DFT results

Formula; Space group; Functional; Result
CaLa2Cu; P4/mmm; r²SCAN; "occupation n_5d per La atom 2.5; occupied La 5d band center relative to the Fermi level -1.43 eV; occupation n_4f per La atom 0.1; occupied La 4f band center relative to the Fermi level -1.26 eV; occupation n_3d per Cu atom 9.7; occupied Cu 3d band center relative to the Fermi level -3.15 eV"
NbCoRhZn; F-43m; r²SCAN; "occupation n_4d per Nb atom 4.4; occupied Nb 4d band center relative to the Fermi level -3.05 eV; occupation n_3d per Co atom 7.8; occupied Co 3d band center relative to the Fermi level -2.38 eV; occupation n_4d per Rh atom 8.4; occupied Rh 4d band center relative to the Fermi level -3.28 eV"
Cr₂Mn₃C₂; C2/c, no. 15; r²SCAN; "occupation n_3d per Cr atom 5.0; occupied Cr 3d band center relative to the Fermi level -2.45 eV; occupation n_3d per Mn atom 5.6; occupied Mn 3d band center relative to the Fermi level -2.69 eV; occupation n_2p per C atom 3.5; occupied C 2p band center relative to the Fermi level -4.91 eV"
BaGeO₃; P1̄, no. 2; r²SCAN; "occupation n_2p per O atom 5.2; normalized first moment of the occupied O 2p projected density of states about the VBM -1.69 eV"
Pd8In2Sn; Immm; r²SCAN; "occupation n_4d per Pd atom 9.4; occupied Pd 4d band center relative to the Fermi level -2.66 eV; occupation n_5s per In atom 1.2; occupied In 5s band center relative to the Fermi level -5.94 eV; occupation n_5p per In atom 1.9; occupied In 5p band center relative to the Fermi level -3.22 eV"
Sc₃Ni₂Al₄; P6̄, no. 174; r²SCAN; "occupation n_3d per Sc atom 1.9; occupied Sc 3d band center relative to the Fermi level -1.93 eV; occupation n_3d per Ni atom 8.9; occupied Ni 3d band center relative to the Fermi level -2.21 eV; occupation n_3p per Al atom 2.4; occupied Al 3p band center relative to the Fermi level -2.87 eV"
CrMnCoGa; F4̄3m, no. 216; r²SCAN; "occupation n_4s per Ga atom 1.3; occupied Ga 4s band center relative to the Fermi level -7.26 eV; occupation n_4p per Ga atom 2.8; occupied Ga 4p band center relative to the Fermi level -3.39 eV"
TiPt; Cmcm, no. 63; r²SCAN; "occupation n_3d per Ti atom 2.8; occupied Ti 3d band center relative to the Fermi level -2.43 eV; occupation n_5d per Pt atom 8.9; occupied Pt 5d band center relative to the Fermi level -4.28 eV"
Li₂Mn₅(PO₄)₄; P1̄, no. 2; r2SCAN+U; "occupation n_3d per Mn atom 5.2; normalized first moment of the occupied Mn 3d projected density of states about the VBM -2.16 eV; occupation n_3p per P atom 1.1; normalized first moment of the occupied P 3p projected density of states about the VBM -6.17 eV; occupation n_2p per O atom 5.1; normalized first moment of the occupied O 2p projected density of states about the VBM -3.96 eV"
AgCu₃Cr₄O₁₂; Im3̄, no. 204; r2SCAN+U; "occupation n_4d per Ag atom 9.8; occupied Ag 4d band center relative to the Fermi level -1.82 eV; occupation n_3d per Cu atom 9.1; occupied Cu 3d band center relative to the Fermi level -4.41 eV; occupation n_3d per Cr atom 4.0; occupied Cr 3d band center relative to the Fermi level -3.17 eV"
MnPt₆Zn; P4/mmm, no. 123; r²SCAN; "occupation n_3d per Mn atom 5.5; occupied Mn 3d band center relative to the Fermi level -2.84 eV; occupation n_5d per Pt atom 9.0; occupied Pt 5d band center relative to the Fermi level -3.43 eV; occupation n_3d per Zn atom 10; occupied Zn 3d band center relative to the Fermi level -7.15 eV"
LaNiAuGe₂; I4̄m2, no. 119; r²SCAN; "occupation n_5d per Au atom 9.5; occupied Au 5d band center relative to the Fermi level -5.56 eV; occupation n_4s per Ge atom 1.4; occupied Ge 4s band center relative to the Fermi level -9.08 eV; occupation n_4p per Ge atom 3.0; occupied Ge 4p band center relative to the Fermi level -3.42 eV"
YbNiGa₄; Cmcm, no. 63; r²SCAN; "occupation n_5d per Yb atom 2.2; occupied Yb 5d band center relative to the Fermi level -3.73 eV; occupation n_4f per Yb atom 13.7; occupied Yb 4f band center relative to the Fermi level -0.46 eV; occupation n_3d per Ni atom 8.9; occupied Ni 3d band center relative to the Fermi level -2.34 eV"
K₃Cd₁₆; P4/nnc, no. 126; r²SCAN; "occupation n_3p per K atom 6.0; occupied K 3p band center relative to the Fermi level -15.43 eV; occupation n_4d per Cd atom 10; occupied Cd 4d band center relative to the Fermi level -9.23 eV"
Tl₂ReCl₅F; I4mm, no. 107; r2SCAN+rVV10; "occupation n_6s per Tl atom 2.0; normalized first moment of the occupied Tl 6s projected density of states about the VBM -3.85 eV; occupation n_6p per Tl atom 0.5; normalized first moment of the occupied Tl 6p projected density of states about the VBM -3.46 eV; occupation n_5d per Re atom 4.9; normalized first moment of the occupied Re 5d projected density of states about the VBM -3.26 eV"
Fe₄NiPt₅; P4/mmm, no. 123; r²SCAN; "occupation n_3d per Fe atom 6.5; occupied Fe 3d band center relative to the Fermi level -3.31 eV; occupation n_3d per Ni atom 8.7; occupied Ni 3d band center relative to the Fermi level -2.01 eV; occupation n_5d per Pt atom 9.0; occupied Pt 5d band center relative to the Fermi level -3.78 eV"